First-principles data

GGA-PBE predicts that MgCd5S3Te3 [Pm, monoclinic] has a unit-cell volume of 359.6 Å³ and a number of atoms in the cell of 12.

r²SCAN gives Na2Ca2NCl3 [R-3m, rhombohedral] a unit cell volume (hexagonal axes) of 481.4 Å³ and a number of atoms in the cell of 24.